Calculated properties

DFT (r2SCAN) run on La3Au7Ge4 (C2/m) finished: resistivity times mean free path along worst axis = 42.2 ×10⁻¹⁶ Ω m²
DFT (r2SCAN) run on hexagonal BaNbO₃ (P6₃/mmc) finished: shear modulus = 75 GPa, Young's modulus = 193 GPa
DFT (r2SCAN) run on tetragonal Sc₂NiPt₉ (P4/mmm) finished: log moment slope with log volume = 1.18, hydrostatic bulk modulus = 223 GPa
DFT (r2SCAN) run on monoclinic Ru₂CoNiGe₄ (Cm) finished: volume = 14.1 Å³/atom